## RbSnVCl6 (P312, #149)
r2SCAN+U+rVV10 results
nearest neighbours (V–Cl): 2.40 Å
nearest neighbours (Sn–Cl): 2.81 Å
nearest neighbours (Rb–Cl): 3.22 Å

## MnNb3O8 (Cm, #8)
r2SCAN+U results
nearest neighbours (Nb–O): 1.77 Å
nearest neighbours (Mn–O): 2.01 Å

## NaZnUN3 (P2_1/m, #11)
r²SCAN results
nearest neighbours (Zn–N): 1.95 Å
nearest neighbours (U–N): 2.10 Å
nearest neighbours (Na–N): 2.44 Å

## Cs3Sm2HoTe6 (C2/m, #12)
r2SCAN+rVV10 results
nearest neighbours (Ho–Te): 3.09 Å
nearest neighbours (Sm–Te): 3.15 Å
nearest neighbours (Cs–Te): 3.76 Å

## Cs2Pd2Au (R-3m)
r2SCAN+rVV10 results
nearest neighbours (Pd–Au): 2.70 Å
nearest neighbours (Cs–Pd): 3.05 Å

## Ca2Pd6ZnB (R-3m, #166)
r²SCAN results
nearest neighbours (Pd–B): 2.06 Å
nearest neighbours (Pd–Zn): 2.53 Å
nearest neighbours (Ca–Pd): 3.01 Å

## Tl2PaI2Br4 (C2/m, #12)
r2SCAN+rVV10 results
nearest neighbours (Pa–Br): 2.79 Å
nearest neighbours (Pa–I): 3.04 Å
nearest neighbours (Tl–Br): 3.39 Å

## ScCo4Sn6 (I-42m, #121)
r²SCAN results
nearest neighbours (Co–Sn): 2.49 Å
nearest neighbours (Sc–Co): 3.08 Å

## Ru2HfSi (Fm-3m, #225)
r²SCAN results
nearest neighbours (Ru–Hf): 2.66 Å
nearest neighbours (Ru–Si): 2.66 Å

## AgMgP2O7 (C2, #5)
r²SCAN results
nearest neighbours (P–O): 1.49 Å
nearest neighbours (Mg–O): 2.00 Å
nearest neighbours (Ag–O): 2.17 Å

## K3CaHAs2O8 (C2/m)
r²SCAN results
nearest neighbours (H–O): 1.21 Å
nearest neighbours (As–O): 1.68 Å
nearest neighbours (Ca–O): 2.31 Å
nearest neighbours (K–O): 2.65 Å

## TiCr2Al5 (I4/mmm, #139)
r²SCAN results
nearest neighbours (Cr–Al): 2.65 Å
nearest neighbours (Ti–Al): 2.80 Å